Crystal & Space group & Functional & Result \\
\hline
hexagonal K$_{3}$Sb & - & GGA-PBEsol & volume of the unit cell 335.4 Å³; number of atoms in the cell 8 \\
RhPt$_{3}$ & I4/mmm & r²SCAN & unit cell volume (8 atoms) 119.8 Å³ \\
Sc$_{6}$In$_{2}$CN & Fm$\bar{3}$m & GGA-PBE & cell volume V 734.0 Å³; number of atoms in the cell 40; volume per atom 18.35 Å³ \\
BaPtCu$_{4}$ & P$\bar{6}$m2 & SCAN & volume of the unit cell 101.1 Å³; number of formula units Z 1; volume per atom 16.84 Å³ \\
CoNi14Zn & Amm2 & r²SCAN & unit cell volume 341.8 Å³; number of formula units Z 2 \\
PtRh$_{5}$ & P$\bar{6}$2m & PET-OMat-S (machine-learned potential) & unit cell volume 86.23 Å³; number of formula units Z 1 \\
CsSrIrH$_{6}$ & F$\bar{4}$3m & r²SCAN & cell volume V (36 atoms) 548.6 Å³; volume per atom 15.24 Å³ \\
Cs4Ho3ErSe8 & R-3m & r2SCAN+rVV10 & unit-cell volume (hexagonal axes) 1507 Å³; number of atoms in the cell 48 \\
Rb2O8IBr & I-4m2 & GGA-PBEsol & volume of the conventional unit cell (24 atoms) 460.5 Å³ \\
Sc$_{4}$Rh$_{8}$Zn$_{2}$CdGa & I4/mmm & GGA-PBEsol & unit cell volume 479.3 Å³; number of formula units Z 2 \\
Ge3Si5 & I-42m & HSE12 & unit cell volume 335.2 Å³; number of formula units Z 2; volume per atom 20.95 Å³ \\
rhombohedral Hg & - & r2SCAN+rVV10 & unit cell volume (hexagonal axes) 74.73 Å³; number of atoms in the cell 3; volume per atom 24.91 Å³ \\
Ba$_{2}$Ni$_{2}$Cu & R$\bar{3}$m & r2SCAN+rVV10 & cell volume V (hexagonal axes, Z = 3) 416.1 Å³ \\
Mg$_{3}$Cd$_{2}$Zn$_{3}$Te$_{8}$ & Cmm2 & r²SCAN & volume of the unit cell 1026 Å³; number of formula units Z 2 \\
CsKPdI$_{4}$ & Pmmm & r²SCAN & cell volume 331.1 Å³; number of atoms in the cell 7 \\
Gd2S3-type Sc2O3 & Pnma & r²SCAN & unit cell volume (20 atoms) 206.5 Å³ \\
Pt$_{3}$Ag$_{5}$ & Cmmm & GGA-PBEsol & volume of the conventional unit cell (16 atoms) 254.3 Å³ \\
Mo$_{6}$TlSe$_{8}$ & R$\bar{3}$ & PET-OMat-S (machine-learned potential) & cell volume (hexagonal axes, 45 atoms) 1017 Å³ \\
zinc-blende BP & F-43m & GGA-PBE & conventional cell volume 93.97 Å³; number of formula units Z 4 \\
W$_{2}$Ir$_{3}$RhAl$_{2}$ & I4mm & DFT-LDA & conventional cell volume (16 atoms) 221.1 Å³ \\
GaSi2PO2N4 & I-42d & r²SCAN & cell volume 442.0 Å³; number of atoms in the cell 40 \\
BaSm$_{2}$NiO$_{5}$ & Immm & r2SCAN+U & unit cell volume (Z = 2) 259.0 Å³ \\
Ba$_{3}$Sn$_{4}$Bi & I4/mcm & r²SCAN & conventional cell volume (32 atoms) 1162 Å³ \\
Hf$_{2}$Sn$_{2}$N & P$\bar{3}$m1 & r²SCAN & unit cell volume (Z = 1) 101.0 Å³ \\